crystal & space group & case & functional & result & expt. \\
\hline
Bi2CdSnO6 & R3 & - & HSE06 with spin-orbit coupling & excess of the least direct gap over the band gap with spin-orbit coupling in HSE06 0.09 eV; valley splitting of the valence edge in HSE06 9 meV & - \\
LiZr2N3 & Cmcm & - & DFT (r2SCAN) & static dielectric constant 24.0 & - \\
HfRh3 & Pm-3m & - & DFT (r2SCAN) & formation energy -0.78 eV per atom & - \\
HgGa$_{2}$ & Fm-3m & - & DFT (PBE) & bulk modulus 39 GPa & - \\
SrCdSbH & P63mc & - & DFT (r2SCAN) & formation energy -0.63 eV per atom & - \\
LiPt & P2$_{1}$3 & - & DFT (PBE) & calculated band gap 0.00 eV & - \\
Ni$_{2}$Be$_{12}$C$_{3}$ & I4/mmm & ISPIN = 1 & DFT (r2SCAN) & density 3.42 g/cm³; cohesive energy 4.83 eV/atom; states at Fermi level 0.08 per eV per atom & - \\
Cs$_{2}$Pb$_{2}$Br$_{5}$Cl & I4/mmm & - & DFT (PBEsol) & formation energy -1.43 eV per atom & - \\
CsHgIn2Sb3 & P42/mmc & - & r2SCAN+rVV10 & formation energy -0.27 eV per atom & - \\
KMoO$_{3}$ & Pm-3m & - & DFT (PBEsol) & formation energy -2.13 eV per atom & - \\
CuGaBr4 & C2/m & - & DFT-LDA & lowest optical phonon at the zone centre (negative if imaginary) 52.40 cm⁻¹ & - \\
TiMoCu$_{2}$ & Pmmm & - & PET-OMat-S (machine-learned potential) & volume 13.9 Å³ per atom & - \\
EuRhAs & P6$_{3}$/mmc & - & DFT (r2SCAN) & formation energy -1.02 eV per atom & - \\
La2Au6Si3 & P-62m & element: La & PET-MAD, harmonic (on a structure that the potential relaxed and DFT didn't) & lowest optical phonon at Γ (negative if imaginary) by a learned potential 51 cm⁻¹; highest phonon at Γ without the LO shift by a learned potential 317 cm⁻¹; lowest phonon among the waves that double the cell (negative if imaginary) by a learned potential 32 cm⁻¹; most imaginary phonon (negative, or 0 if there is none) by a learned potential 0 cm⁻¹; top of the phonon spectrum by a learned potential 342 cm⁻¹; mean phonon frequency by a learned potential 135 cm⁻¹ & - \\
SrHgSiS$_{4}$ & I-4 & - & DD-RSH-CAM with spin-orbit coupling & calculated excess of the least direct gap over the band gap by DD-RSH-CAM 0.76 eV & - \\
ScGa$_{2}$AlN$_{4}$ & P3m1 & - & DFT-LDA & calculated smallest direct gap 2.425 eV & - \\
Li5CuN2 & Pmmm & - & DFT (r2SCAN) & magnetic moment 0.00 μB per atom & - \\
rock-salt ZrC & Fm-3m & +1.5% biaxial strain in the (001) plane & DFT (PBEsol) & density 6.580 g/cm³; mean distance to the nearest neighbour 2.320 Å; shortest distance from C to its first shell of neighbours 2.320 Å; longest distance from C to its first shell of neighbours 2.369 Å; strain normal to the (001) plane -0.624 % & unstrained ZrC (fcc, Fm-3m): density 6.56 g/cm³ \\
SrAuN & C2/m & - & DFT (r2SCAN) & magnetic moment 0.00 μB per atom & - \\
TlLaF$_{4}$ & P4/mmm & - & hybrid DFT (HSE06) & calculated least direct gap 5.41 eV & - \\
MnHfO3 & Ibca & - & r2SCAN+U & volume 12.4 Å³ per atom & - \\
Li2AgCl3 & Immm & +2.4% biaxial strain in the (100) plane, other dimensions held & DFT (PBEsol) & lowest optical phonon at the zone centre (negative if imaginary) 31.96 cm⁻¹; mean electronic relative permittivity 3.651; long-wavelength refractive index (mean over directions) 1.911 & - \\
Ti$_{3}$Ru$_{2}$Al & P4/mmm & - & PET-OMat-S (machine-learned potential) & lowest optical phonon at the zone centre (negative if imaginary) 116.1 cm⁻¹ & - \\
BePd$_{2}$ & I4/mmm & - & DFT-LDA & formation energy -0.52 eV per atom & - \\